DFT results

We ran PBEsol on HgGaSe2Br [P2/m] and found that its volume of the conventional unit cell (5 atoms) is 135.6 Å³.
When K2AlH4F [P4/mmm] is calculated with r²SCAN, the volume of the conventional unit cell is 127.3 Å³, the number of atoms in the cell is 8 and the volume per atom is 15.91 Å³.